Q: What does r2SCAN+rVV10 shifted to the HSE06 gap give for C₁₈H₁₂F₃NO₃ (#2)?
A: The onset of direct absorption at 1 per μm is 3.62 eV, the calculated onset above band gap is 0.02 eV, the onset of direct absorption at 10 per μm is 3.65 eV, the direct absorption at 589 nm is 0.00 per μm and the efficiency of an ideal solar cell 0.5 μm thick by direct absorption is 0.8 %.

Task: estimate the r2SCAN+rVV10 shifted to the HSE06 gap result for CdC₂O₂N₂H₆I₂ (#2).
Answer: onset of direct absorption at 1 per μm 4.68 eV, calculated onset above band gap 0.65 eV, onset of direct absorption at 10 per μm 5.02 eV, direct absorption at 589 nm 0.00 per μm and efficiency of an ideal solar cell 0.5 μm thick by direct absorption 0.0 %

Q: What does r2SCAN shifted to the HSE06 gap give for DyHfF7 (P21) (remark: 4f levels left out)?
A: The onset of direct absorption at 1 per μm is 9.52 eV, the calculated onset above band gap is 0.32 eV, the onset of direct absorption at 10 per μm is 9.65 eV, the direct absorption at 589 nm is 0.00 per μm and the efficiency of an ideal solar cell 0.5 μm thick by direct absorption is 0.0 %.

Q: What does r2SCAN+U shifted to the HSE06 gap give for RbLi₂CeBr₆ (#148)?
A: The onset of direct absorption at 1 per μm is 6.19 eV, the calculated onset above band gap is 1.36 eV, the onset of direct absorption at 10 per μm is 7.21 eV, the direct absorption at 589 nm is 0.00 per μm and the efficiency of an ideal solar cell 0.5 μm thick by direct absorption is 0.0 %.

Task: estimate the r2SCAN+rVV10 shifted to the HSE06 gap result for Cu₂(NO₃)₄·5H₂O (#15).
Answer: onset of direct absorption at 1 per μm 4.33 eV, calculated onset above band gap 0.01 eV, onset of direct absorption at 10 per μm 5.44 eV, direct absorption at 589 nm 0.00 per μm and efficiency of an ideal solar cell 0.5 μm thick by direct absorption 0.0 %

Q: What does r2SCAN shifted to the HSE06 gap give for Cs2Li14Pb3O14 (Immm)?
A: The onset of direct absorption at 1 per μm is 3.63 eV, the calculated onset above band gap is 0.24 eV, the onset of direct absorption at 10 per μm is 4.08 eV, the direct absorption at 589 nm is 0.00 per μm and the efficiency of an ideal solar cell 0.5 μm thick by direct absorption is 0.7 %.

Task: estimate the r2SCAN shifted to the HSE06 gap result for Li5ScO4 (P2/m).
Answer: onset of direct absorption at 1 per μm 5.83 eV, calculated onset above band gap 0.12 eV, onset of direct absorption at 10 per μm 6.88 eV, direct absorption at 589 nm 0.00 per μm and efficiency of an ideal solar cell 0.5 μm thick by direct absorption 0.0 %

Q: What does r2SCAN shifted to the HSE06 gap give for HgMnGa4S8 (P-4)?
A: The onset of direct absorption at 1 per μm is 3.08 eV, the calculated onset above band gap is 0.14 eV, the onset of direct absorption at 10 per μm is 3.75 eV, the direct absorption at 589 nm is 0.00 per μm and the efficiency of an ideal solar cell 0.5 μm thick by direct absorption is 3.9 %.

Task: estimate the r2SCAN+rVV10 shifted to the HSE06 gap result for CsAlP₂Se₃S₄ (#5).
Answer: onset of direct absorption at 1 per μm 3.27 eV, calculated onset above band gap 0.16 eV, onset of direct absorption at 10 per μm 3.52 eV, direct absorption at 589 nm 0.00 per μm and efficiency of an ideal solar cell 0.5 μm thick by direct absorption 2.4 %

Task: estimate the r2SCAN shifted to the HSE06 gap result for ZnMnAl₄Se₈ (#5).
Answer: onset of direct absorption at 1 per μm 3.42 eV, calculated onset above band gap 0.19 eV, onset of direct absorption at 10 per μm 4.10 eV, direct absorption at 589 nm 0.00 per μm and efficiency of an ideal solar cell 0.5 μm thick by direct absorption 1.7 %

Task: estimate the r2SCAN+rVV10 shifted to the HSE06 gap result for C₂H₆Zn (#14).
Answer: onset of direct absorption at 1 per μm 5.68 eV, calculated onset above band gap 0.21 eV, onset of direct absorption at 10 per μm 5.88 eV, direct absorption at 589 nm 0.00 per μm and efficiency of an ideal solar cell 0.5 μm thick by direct absorption 0.0 %

Task: estimate the r2SCAN+U+rVV10 shifted to the HSE06 gap result for Mn₃TiO₈ (#166).
Answer: onset of direct absorption at 1 per μm 3.48 eV, calculated onset above band gap 0.25 eV, onset of direct absorption at 10 per μm 3.69 eV, direct absorption at 589 nm 0.00 per μm and efficiency of an ideal solar cell 0.5 μm thick by direct absorption 1.5 %

Q: What does r2SCAN shifted to the HSE06 gap give for PdAs₂O₆ (#162)?
A: The onset of direct absorption at 1 per μm is 3.53 eV, the calculated onset above band gap is 0.07 eV, the onset of direct absorption at 10 per μm is 3.58 eV, the direct absorption at 589 nm is 0.00 per μm and the efficiency of an ideal solar cell 0.5 μm thick by direct absorption is 1.1 %.

Task: estimate the r2SCAN+rVV10 shifted to the HSE06 gap result for La₂GeS₅ (#14).
Answer: onset of direct absorption at 1 per μm 3.18 eV, calculated onset above band gap 0.16 eV, onset of direct absorption at 10 per μm 3.53 eV, direct absorption at 589 nm 0.00 per μm and efficiency of an ideal solar cell 0.5 μm thick by direct absorption 2.8 %

Q: What does r2SCAN shifted to the HSE06 gap give for RbNaCN₂ (#13)?
A: The onset of direct absorption at 1 per μm is 5.07 eV, the calculated onset above band gap is 0.88 eV, the onset of direct absorption at 10 per μm is 5.55 eV, the direct absorption at 589 nm is 0.00 per μm and the efficiency of an ideal solar cell 0.5 μm thick by direct absorption is 0.0 %.

Task: estimate the r2SCAN+rVV10 shifted to the HSE06 gap result for Cs₂TlYBr₆ (#14).
Answer: onset of direct absorption at 1 per μm 4.68 eV, calculated onset above band gap 0.12 eV, onset of direct absorption at 10 per μm 4.83 eV, direct absorption at 589 nm 0.00 per μm and efficiency of an ideal solar cell 0.5 μm thick by direct absorption 0.0 %

Q: What does r2SCAN+rVV10 shifted to the HSE06 gap give for KNbH₂Cl₈ (#2)?
A: The onset of direct absorption at 1 per μm is 3.56 eV, the calculated onset above band gap is 0.09 eV, the onset of direct absorption at 10 per μm is 3.65 eV, the direct absorption at 589 nm is 0.00 per μm and the efficiency of an ideal solar cell 0.5 μm thick by direct absorption is 1.0 %.

Q: What does r2SCAN+rVV10 shifted to the HSE06 gap give for C₆H₁₅NO₈ (#4)?
A: The onset of direct absorption at 1 per μm is 6.47 eV, the calculated onset above band gap is 0.11 eV, the onset of direct absorption at 10 per μm is 6.76 eV, the direct absorption at 589 nm is 0.00 per μm and the efficiency of an ideal solar cell 0.5 μm thick by direct absorption is 0.0 %.

Q: What does r2SCAN shifted to the HSE06 gap give for Y2AgCuO4 (P-6m2)?
A: The onset of direct absorption at 1 per μm is 4.02 eV, the calculated onset above band gap is 0.61 eV, the onset of direct absorption at 10 per μm is 4.28 eV, the direct absorption at 589 nm is 0.00 per μm and the efficiency of an ideal solar cell 0.5 μm thick by direct absorption is 0.0 %.

Q: What does r2SCAN+rVV10 shifted to the HSE06 gap give for KScGeCl₆ (#163)?
A: The onset of direct absorption at 1 per μm is 4.39 eV, the calculated onset above band gap is 0.00 eV, the onset of direct absorption at 10 per μm is 4.39 eV, the direct absorption at 589 nm is 0.00 per μm and the efficiency of an ideal solar cell 0.5 μm thick by direct absorption is 0.0 %.

Task: estimate the r2SCAN shifted to the HSE06 gap result for Li₂Ag₄P₆O₁₈·2H₂O (#2).
Answer: onset of direct absorption at 1 per μm 5.29 eV, calculated onset above band gap 0.98 eV, onset of direct absorption at 10 per μm 7.45 eV, direct absorption at 589 nm 0.00 per μm and efficiency of an ideal solar cell 0.5 μm thick by direct absorption 0.0 %

Q: What does r2SCAN shifted to the HSE06 gap give for Sr₅Ga₆O₁₄ (#14)?
A: The onset of direct absorption at 1 per μm is 4.83 eV, the calculated onset above band gap is 0.07 eV, the onset of direct absorption at 10 per μm is 5.66 eV, the direct absorption at 589 nm is 0.00 per μm and the efficiency of an ideal solar cell 0.5 μm thick by direct absorption is 0.0 %.

Q: What does r2SCAN shifted to the HSE06 gap give for K₆(SeO₅)(SeO₄) (#92)?
A: The onset of direct absorption at 1 per μm is 4.60 eV, the calculated onset above band gap is 0.85 eV, the onset of direct absorption at 10 per μm is 6.12 eV, the direct absorption at 589 nm is 0.00 per μm and the efficiency of an ideal solar cell 0.5 μm thick by direct absorption is 0.0 %.

Task: estimate the r2SCAN+U shifted to the HSE06 gap result for CaNiSi₄O₁₀ (#3).
Answer: onset of direct absorption at 1 per μm 4.27 eV, calculated onset above band gap 0.62 eV, onset of direct absorption at 10 per μm 7.20 eV, direct absorption at 589 nm 0.00 per μm and efficiency of an ideal solar cell 0.5 μm thick by direct absorption 0.0 %

Task: estimate the r2SCAN shifted to the HSE06 gap + spin-orbit coupling result for NaBiCd₂F₈ (#139).
Answer: onset of direct absorption at 1 per μm 5.76 eV, calculated onset above band gap 0.47 eV, onset of direct absorption at 10 per μm 5.87 eV, direct absorption at 589 nm 0.00 per μm and efficiency of an ideal solar cell 0.5 μm thick by direct absorption 0.0 %

Task: estimate the r2SCAN+rVV10 shifted to the HSE06 gap result for L-cysteine form I (C₃H₇NO₂S).
Answer: onset of direct absorption at 1 per μm 6.22 eV, calculated onset above band gap 0.06 eV, onset of direct absorption at 10 per μm 6.38 eV, direct absorption at 589 nm 0.00 per μm and efficiency of an ideal solar cell 0.5 μm thick by direct absorption 0.0 %

Task: estimate the r2SCAN shifted to the HSE06 gap result for SrInGaF₆ (#149).
Answer: onset of direct absorption at 1 per μm 4.98 eV, calculated onset above band gap 0.19 eV, onset of direct absorption at 10 per μm 5.07 eV, direct absorption at 589 nm 0.00 per μm and efficiency of an ideal solar cell 0.5 μm thick by direct absorption 0.0 %

Q: What does r2SCAN+U shifted to the HSE06 gap give for MgNiGe₂O₆ (#14)?
A: The onset of direct absorption at 1 per μm is 4.79 eV, the calculated onset above band gap is 0.60 eV, the onset of direct absorption at 10 per μm is 5.59 eV, the direct absorption at 589 nm is 0.00 per μm and the efficiency of an ideal solar cell 0.5 μm thick by direct absorption is 0.0 %.

Task: estimate the r2SCAN+rVV10 shifted to the HSE06 gap result for SrIn2S4 (Fddd).
Answer: onset of direct absorption at 1 per μm 3.32 eV, calculated onset above band gap 0.11 eV, onset of direct absorption at 10 per μm 3.95 eV, direct absorption at 589 nm 0.00 per μm and efficiency of an ideal solar cell 0.5 μm thick by direct absorption 2.2 %

Task: estimate the r2SCAN+U+rVV10 shifted to the HSE06 gap result for CsMgMnBr₅ (#15).
Answer: onset of direct absorption at 1 per μm 4.87 eV, calculated onset above band gap 0.07 eV, onset of direct absorption at 10 per μm 5.32 eV, direct absorption at 589 nm 0.00 per μm and efficiency of an ideal solar cell 0.5 μm thick by direct absorption 0.0 %

Task: estimate the r2SCAN shifted to the HSE06 gap result for V₂O₅ (#9).
Answer: onset of direct absorption at 1 per μm 3.25 eV, calculated onset above band gap 0.28 eV, onset of direct absorption at 10 per μm 3.61 eV, direct absorption at 589 nm 0.00 per μm and efficiency of an ideal solar cell 0.5 μm thick by direct absorption 2.3 %

Task: estimate the r2SCAN+rVV10 shifted to the HSE06 gap result for Sr2LaPaS6 (R3).
Answer: onset of direct absorption at 1 per μm 3.39 eV, calculated onset above band gap 0.02 eV, onset of direct absorption at 10 per μm 3.59 eV, direct absorption at 589 nm 0.00 per μm and efficiency of an ideal solar cell 0.5 μm thick by direct absorption 1.6 %